First-principles data

1. ScRuFe2O6 [R3, rhombohedral]: SevenNet-l3i5 (machine-learned potential) unit-cell volume (hexagonal axes, Z = 3) 339.3 Å³
2. InAlO3 [R32]: MACE-MPA-0+D3(BJ) (machine-learned potential) unit cell volume (hexagonal axes) 319.5 Å³, number of formula units Z 6, volume per atom 10.65 Å³
3. Ca2Hf2N3 [R-3m, rhombohedral]: DFT (r2SCAN) cell volume (hexagonal axes, Z = 3) 319.8 Å³
4. Ca2Cu3O5 [Cmmm]: r2SCAN+U unit cell volume 235.6 Å³, number of atoms in the cell 20